Simulation summary

We ran TM on Ru2CuAl (#47) and found that its conventional cell volume (4 atoms) is 51.64 Å³.
We ran MACE-MPA-0 (machine-learned potential) on MoNi3 (#59) and found that its unit cell volume (8 atoms) is 95.82 Å³.
We ran DFT (PBE) on Cs2HgCl4 (#62) and found that its cell volume is 1107 Å³ and its number of formula units Z is 4.
When Nb2SiTe4 (P21/c) is calculated with r2SCAN+rVV10, the cell volume (28 atoms) is 723.5 Å³.